Computed values

Crystal  Method  Remark  Vibrational entropy at 300 K [k_B per atom]  Zero-point energy [meV/atom]
GeSiSe glass (atomic ratio Ge:Si:Se = 23:6:71)  r²SCAN+rVV10  a learned potential made the glass  4.70  30.6